DFT results

[PBEsol] tausonite (SrTiO₃): conventional cell volume (Z = 1) = 58.98 Å³
[AM05] Ti₂SiO₆ (C2, #5) (remark: doubtful): volume of the conventional unit cell (Z = 2) = 320.2 Å³
[r²SCAN+D3(BJ)] Zr₂Ti₂Se₅S₃ (Cm, #8): cell volume V = 545.7 Å³, number of formula units Z = 2, volume per atom = 22.74 Å³
[PBE] CdSb (Pbca): unit cell volume = 484.4 Å³, number of atoms in the cell = 16
[PET-OMAD-S (machine-learned potential)] Cs₂PdF₆ (Fm3̄m, #225): conventional cell volume = 723.6 Å³, number of formula units Z = 4, volume per atom = 20.10 Å³
[r²SCAN+U] K₅NaNi₅(P₂O₇)₄ (P1, #1): unit cell volume = 616.6 Å³, number of formula units Z = 1
[r2SCAN] VMn₄Al₃ (P4/mmm, #123): volume of the unit cell (Z = 1) = 112.3 Å³
[PBEsol] Cd₂HgS₃ (Imm2, #44): cell volume V = 300.9 Å³, number of formula units Z = 2, volume per atom = 25.07 Å³